Task: estimate the HSE result for KNaTe [P4/nmm].
Answer: median energy of optical excitations 5.693 eV

Q: What does r²SCAN give for BaAgAlF6 [P312]?
A: The median energy of optical excitations is 14.50 eV.